Task: estimate the r2SCAN+rVV10 result for Pd2CrTe6 in C2/m.
Answer: magnitude of the Cr quadrupole coupling constant 3.44 MHz and Cr NQR frequency ν_NQR (highest line) 1.72 MHz

Task: estimate the r2SCAN+rVV10 result for Cl5 Cu1 Rb2 in I4mm.
Answer: magnitude of the Cu quadrupole coupling constant 89.2 MHz and Cu NQR frequency ν_NQR (highest line) 44.6 MHz

Q: What does r2SCAN meta-GGA give for Ge2 La2 O1 Sc2 in I4/mmm?
A: The magnitude of the Sc quadrupole coupling constant is 14.0 MHz, the Sc NQR frequency ν_NQR (highest line) is 3.01 MHz, the Ge-site Vzz is 0.33 ×10²¹ V/m², the ηQ(Ge) is 0.00, the magnitude of the Ge quadrupole coupling constant is 1.54 MHz and the Ge NQR frequency ν_NQR (highest line) is 0.257 MHz.

Q: What does r2SCAN+rVV10 give for Cs1 I4 K1 Sn1 in I4mm?
A: The magnitude of the K quadrupole coupling constant is 1.17 MHz, the K NQR frequency ν_NQR (highest line) is 0.584 MHz, the Sn-site Vzz is 0.57 ×10²¹ V/m² and the ηQ(Sn) is 0.00.

Q: What does r2SCAN meta-GGA give for Ag5 Eu1 Mg1 in I-4m2?
A: The magnitude of the Mg quadrupole coupling constant is 1.74 MHz and the Mg NQR frequency ν_NQR (highest line) is 0.523 MHz.

Q: What does r2SCAN meta-GGA give for Ca2TaNbN4 in P2/m?
A: The magnitude of the Nb quadrupole coupling constant is 20.7 MHz and the Nb NQR frequency ν_NQR (highest line) is 3.45 MHz.

Task: estimate the r2SCAN meta-GGA result for Ca2 Cu3 Ga1 in P63/mmc.
Answer: magnitude of the Cu quadrupole coupling constant 14.9 MHz, Cu NQR frequency ν_NQR (highest line) 8.48 MHz, Ga-site Vzz 2.31 ×10²¹ V/m², ηQ(Ga) 0.00, magnitude of the Ga quadrupole coupling constant 9.57 MHz and Ga NQR frequency ν_NQR (highest line) 4.78 MHz

Task: estimate the r2SCAN meta-GGA result for Ba2ScO3Cl in P4/nmm.
Answer: magnitude of the Cl quadrupole coupling constant 2.84 MHz and Cl NQR frequency ν_NQR (highest line) 1.42 MHz

Task: estimate the r2SCAN meta-GGA result for Mg3Ni2RhIn3 in P-62m.
Answer: magnitude of the Ni quadrupole coupling constant 6.01 MHz, Ni NQR frequency ν_NQR (highest line) 3.00 MHz, Rh-site Vzz 2.91 ×10²¹ V/m², ηQ(Rh) 0.00, In-site Vzz 5.99 ×10²¹ V/m² and ηQ(In) 0.22

Q: What does r2SCAN+rVV10 give for As1 Sb2 Te1 in R-3m?
A: The magnitude of the As quadrupole coupling constant is 19.1 MHz, the As NQR frequency ν_NQR (highest line) is 9.57 MHz, the Te-site Vzz is 8.14 ×10²¹ V/m² and the ηQ(Te) is 0.00.

Q: What does r2SCAN meta-GGA give for Ge2 Rh3 Sc1 in P63/mmc?
A: The magnitude of the Ge quadrupole coupling constant is 38.3 MHz and the Ge NQR frequency ν_NQR (highest line) is 6.38 MHz.

Task: estimate the r2SCAN+rVV10 result for As1 La1 O1 Se2 in P4/nmm.
Answer: magnitude of the As quadrupole coupling constant 75.0 MHz, As NQR frequency ν_NQR (highest line) 37.5 MHz, O-site Vzz 1.46 ×10²¹ V/m², ηQ(O) 0.00, magnitude of the O quadrupole coupling constant 0.905 MHz and O NQR frequency ν_NQR (highest line) 0.272 MHz

Q: What does r2SCAN meta-GGA give for Al2 Ho1 Ni1 in Cmcm?
A: The magnitude of the Al quadrupole coupling constant is 7.66 MHz and the Al NQR frequency ν_NQR (highest line) is 2.29 MHz.

Task: estimate the r2SCAN meta-GGA result for Co2 La1 Ru1 in R-3m.
Answer: magnitude of the Co quadrupole coupling constant 74.4 MHz, Co NQR frequency ν_NQR (highest line) 15.9 MHz, Ru-site Vzz 6.58 ×10²¹ V/m², ηQ(Ru) 0.00, magnitude of the Ru quadrupole coupling constant 73.2 MHz and Ru NQR frequency ν_NQR (highest line) 22.0 MHz

Q: What does r2SCAN meta-GGA give for Ba2Mg4Zn3Ga in P-4m2?
A: The magnitude of the Ga quadrupole coupling constant is 25.3 MHz and the Ga NQR frequency ν_NQR (highest line) is 12.6 MHz.

Q: What does r2SCAN meta-GGA give for Au1 Pd1 Ti6 in Pm-3?
A: The magnitude of the Pd quadrupole coupling constant is 2.24 MHz and the Pd NQR frequency ν_NQR (highest line) is 0.672 MHz.

Q: What does r2SCAN+rVV10 give for K1 Rb1 S1 Se1 in P3m1?
A: The magnitude of the S quadrupole coupling constant is 46.1 MHz and the S NQR frequency ν_NQR (highest line) is 23.1 MHz.

Task: estimate the r2SCAN+rVV10 result for As1 P1 Sr2 Zn1 in Cmc21.
Answer: magnitude of the As quadrupole coupling constant 83.6 MHz, As NQR frequency ν_NQR (highest line) 44.6 MHz, P-site Vzz 5.80 ×10²¹ V/m² and ηQ(P) 0.90

Task: estimate the r2SCAN+rVV10 result for Bi1 K3 La2 S6 in C2/m.
Answer: magnitude of the Bi quadrupole coupling constant 45.9 MHz and Bi NQR frequency ν_NQR (highest line) 7.66 MHz

Task: estimate the r2SCAN meta-GGA result for Au2 Mg1 Zn1 in P63/mmc.
Answer: magnitude of the Zn quadrupole coupling constant 22.3 MHz and Zn NQR frequency ν_NQR (highest line) 6.68 MHz

Q: What does r2SCAN meta-GGA give for Al1 Ca2 Cu2 in C2/c?
A: The magnitude of the Cu quadrupole coupling constant is 28.3 MHz, the Cu NQR frequency ν_NQR (highest line) is 14.2 MHz, the Al-site Vzz is -0.71 ×10²¹ V/m², the ηQ(Al) is 0.91, the magnitude of the Al quadrupole coupling constant is 2.50 MHz and the Al NQR frequency ν_NQR (highest line) is 0.672 MHz.

Q: What does r2SCAN meta-GGA give for CoPt2Zn in Pmmm?
A: The magnitude of the Zn quadrupole coupling constant is 6.19 MHz and the Zn NQR frequency ν_NQR (highest line) is 1.79 MHz.

Task: estimate the r2SCAN meta-GGA result for Ge1 Sc1 Ta1 in P4/nmm.
Answer: magnitude of the Ta quadrupole coupling constant 599 MHz, Ta NQR frequency ν_NQR (highest line) 128 MHz, Ge-site Vzz -2.21 ×10²¹ V/m², ηQ(Ge) 0.00, magnitude of the Ge quadrupole coupling constant 10.5 MHz and Ge NQR frequency ν_NQR (highest line) 1.74 MHz

Task: estimate the r2SCAN meta-GGA result for Ag1 Ga1 Ge1 O4 in I-4.
Answer: magnitude of the O quadrupole coupling constant 5.66 MHz and O NQR frequency ν_NQR (highest line) 1.55 MHz

Q: What does r2SCAN meta-GGA give for BaSrMg2 in Cm?
A: The magnitude of the Sr quadrupole coupling constant is 9.38 MHz and the Sr NQR frequency ν_NQR (highest line) is 1.49 MHz.

Task: estimate the r2SCAN meta-GGA result for Hf2Ni2Be15 in R-3m.
Answer: magnitude of the Ni quadrupole coupling constant 13.8 MHz and Ni NQR frequency ν_NQR (highest line) 6.91 MHz

Q: What does r2SCAN meta-GGA give for Cr2 Na2 Np1 S6 in C2/m?
A: The magnitude of the Cr quadrupole coupling constant is 2.78 MHz and the Cr NQR frequency ν_NQR (highest line) is 1.43 MHz.

Q: What does r2SCAN+rVV10 give for Cl6 Hg1 In1 K1 in P-31c?
A: The magnitude of the In quadrupole coupling constant is 7.04 MHz, the In NQR frequency ν_NQR (highest line) is 1.17 MHz, the Cl-site Vzz is -10.8 ×10²¹ V/m², the ηQ(Cl) is 0.64, the magnitude of the Cl quadrupole coupling constant is 21.2 MHz and the Cl NQR frequency ν_NQR (highest line) is 11.3 MHz.

Q: What does r2SCAN+rVV10 give for C10H8Cl2N2OSV in P-1?
A: The magnitude of the O quadrupole coupling constant is 1.55 MHz, the O NQR frequency ν_NQR (highest line) is 0.454 MHz, the S-site Vzz is -25.9 ×10²¹ V/m², the ηQ(S) is 0.66, the magnitude of the S quadrupole coupling constant is 43.4 MHz and the S NQR frequency ν_NQR (highest line) is 23.2 MHz.

Task: estimate the r2SCAN meta-GGA result for In2 La4 O1 in I4/mmm.
Answer: magnitude of the O quadrupole coupling constant 3.10 MHz and O NQR frequency ν_NQR (highest line) 0.931 MHz

Q: What does r2SCAN meta-GGA give for NaTl2AsO4 in P21/m?
A: The magnitude of the As quadrupole coupling constant is 9.72 MHz and the As NQR frequency ν_NQR (highest line) is 4.94 MHz.

Q: What does r2SCAN meta-GGA give for Pd1 Sc1 Zr1 in Cmcm?
A: The magnitude of the Zr quadrupole coupling constant is 35.2 MHz, the Zr NQR frequency ν_NQR (highest line) is 10.3 MHz, the Pd-site Vzz is 3.71 ×10²¹ V/m², the ηQ(Pd) is 0.54, the magnitude of the Pd quadrupole coupling constant is 59.1 MHz and the Pd NQR frequency ν_NQR (highest line) is 16.9 MHz.